Calculated properties

| crystal | space group | functional | electronic specific heat coefficient [mJ/(mol K²)] |
|---|---|---|---|
| NbCo2Si2 (niobium cobalt silicide) | I4/mmm, #139 | PBEsol+DMFT | 6.525 |